DFT results

Q: What does DFT-HSE06 give for GaAl3N4 [Pmn2_1, no. 31]?
A: The unit cell volume is 169.9 Å³ and the number of formula units Z is 2.